When mobile electrons in HgCdTe2 [Cm, No. 8] is calculated with HSE06 with spin–orbit coupling, the Seebeck coefficient at 600 K and a carrier concentration of 1e+18 cm⁻³ is -213 μV K⁻¹ and the Seebeck coefficient at 600 K and a carrier concentration of 1e+19 cm⁻³ is -83 μV K⁻¹. We ran r2SCAN with spin–orbit coupling on hole-type charge carriers in BaGa2SiS6 [P1, No. 1] and found that its Seebeck coefficient at 600 K and a carrier concentration of 1e+18 cm⁻³ is 768 μV K⁻¹, its Seebeck coefficient at 600 K and a carrier concentration of 1e+19 cm⁻³ is 570 μV K⁻¹, its Seebeck coefficient at 600 K and a carrier concentration of 1e+20 cm⁻³ is 372 μV K⁻¹ and its Seebeck coefficient at 600 K and a carrier concentration of 1e+21 cm⁻³ is 175 μV K⁻¹. When mobile electrons in SrAg2SiSe4 [I222, No. 23] is calculated with HSE06 with spin–orbit coupling, the Seebeck coefficient at 600 K and a carrier concentration of 1e+18 cm⁻³ is -395 μV K⁻¹, the Seebeck coefficient at 600 K and a carrier concentration of 1e+19 cm⁻³ is -207 μV K⁻¹ and the Seebeck coefficient at 600 K and a carrier concentration of 1e+20 cm⁻³ is -77 μV K⁻¹. When electrons in Cs5Nb2S4Cl9 [Immm] is calculated with HSE06 with spin–orbit coupling (remark: The electrons are so heavy that they may hop rather than move in bands, which the calculation assumes), the Seebeck coefficient at 600 K and a carrier concentration of 1e+18 cm⁻³ is -725 μV K⁻¹, the Seebeck coefficient at 600 K and a carrier concentration of 1e+19 cm⁻³ is -526 μV K⁻¹, the Seebeck coefficient at 600 K and a carrier concentration of 1e+20 cm⁻³ is -327 μV K⁻¹ and the Seebeck coefficient at 600 K and a carrier concentration of 1e+21 cm⁻³ is -112 μV K⁻¹. We ran HSE06 with spin–orbit coupling on hole-type charge carriers in CaGa4O7 [C2/c, No. 15] and found that its Seebeck coefficient at 600 K and a carrier concentration of 1e+18 cm⁻³ is 720 μV K⁻¹, its Seebeck coefficient at 600 K and a carrier concentration of 1e+19 cm⁻³ is 521 μV K⁻¹, its Seebeck coefficient at 600 K and a carrier concentration of 1e+20 cm⁻³ is 322 μV K⁻¹ and its Seebeck coefficient at 600 K and a carrier concentration of 1e+21 cm⁻³ is 111 μV K⁻¹. When hole-type charge carriers in LaV3O9 [P21/m, No. 11] is calculated with r2SCAN with spin–orbit coupling (remark: The holes are so heavy that they may hop rather than move in bands, which the calculation assumes), the Seebeck coefficient at 600 K and a carrier concentration of 1e+18 cm⁻³ is 800 μV K⁻¹, the Seebeck coefficient at 600 K and a carrier concentration of 1e+19 cm⁻³ is 602 μV K⁻¹, the Seebeck coefficient at 600 K and a carrier concentration of 1e+20 cm⁻³ is 403 μV K⁻¹ and the Seebeck coefficient at 600 K and a carrier concentration of 1e+21 cm⁻³ is 202 μV K⁻¹. We ran r2SCAN with spin–orbit coupling on holes in Ba3Ga2Sb4 [C2/m] (remark: The undoped crystal's own electrons and holes change the coefficient by 10 μV/K or more up to 10²⁰ per cm³ at 300 K, up to 10²¹ at 600 K and up to 10²¹ at 900 K, and the second set's often at heavier doping and lower temperature too. Those values, of which some even have their sign reversed, hang on the overlap, and on giving electrons and holes the same relaxation time. r2SCAN can close a real gap. HSE06 gives these bands no gap) and found that its Seebeck coefficient at 600 K and a carrier concentration of 1e+18 cm⁻³ is 0 μV K⁻¹, its Seebeck coefficient at 600 K and a carrier concentration of 1e+19 cm⁻³ is 1 μV K⁻¹ and its Seebeck coefficient at 600 K and a carrier concentration of 1e+21 cm⁻³ is 48 μV K⁻¹. We ran r2SCAN with spin–orbit coupling on hole-type charge carriers in CsNdTe2 [R-3m, No. 166] and found that its Seebeck coefficient at 600 K and a carrier concentration of 1e+18 cm⁻³ is 514 μV K⁻¹, its Seebeck coefficient at 600 K and a carrier concentration of 1e+19 cm⁻³ is 320 μV K⁻¹, its Seebeck coefficient at 600 K and a carrier concentration of 1e+20 cm⁻³ is 150 μV K⁻¹ and its Seebeck coefficient at 600 K and a carrier concentration of 1e+21 cm⁻³ is 56 μV K⁻¹. We ran HSE06 with spin–orbit coupling on mobile electrons in Ag2In2Te3Se [C2, No. 5] and found that its Seebeck coefficient at 600 K and a carrier concentration of 1e+18 cm⁻³ is -279 μV K⁻¹ and its Seebeck coefficient at 600 K and a carrier concentration of 1e+19 cm⁻³ is -117 μV K⁻¹. When mobile electrons in BaMgSiO4 [P63, No. 173] is calculated with r2SCAN with spin–orbit coupling, the Seebeck coefficient at 600 K and a carrier concentration of 1e+18 cm⁻³ is -493 μV K⁻¹, the Seebeck coefficient at 600 K and a carrier concentration of 1e+19 cm⁻³ is -298 μV K⁻¹ and the Seebeck coefficient at 600 K and a carrier concentration of 1e+20 cm⁻³ is -127 μV K⁻¹. We ran r2SCAN with spin–orbit coupling on mobile electrons in Na2Mg(SO3)2·2H2O [P-1, No. 2] and found that its Seebeck coefficient at 600 K and a carrier concentration of 1e+18 cm⁻³ is -656 μV K⁻¹, its Seebeck coefficient at 600 K and a carrier concentration of 1e+19 cm⁻³ is -458 μV K⁻¹, its Seebeck coefficient at 600 K and a carrier concentration of 1e+20 cm⁻³ is -267 μV K⁻¹ and its Seebeck coefficient at 600 K and a carrier concentration of 1e+21 cm⁻³ is -113 μV K⁻¹. We ran HSE06 with spin–orbit coupling on mobile electrons in Ba3CaGe2 [Ibam, No. 72] and found that its Seebeck coefficient at 600 K and a carrier concentration of 1e+18 cm⁻³ is -259 μV K⁻¹, its Seebeck coefficient at 600 K and a carrier concentration of 1e+19 cm⁻³ is -241 μV K⁻¹, its Seebeck coefficient at 600 K and a carrier concentration of 1e+20 cm⁻³ is -98 μV K⁻¹ and its Seebeck coefficient at 600 K and a carrier concentration of 1e+21 cm⁻³ is -73 μV K⁻¹.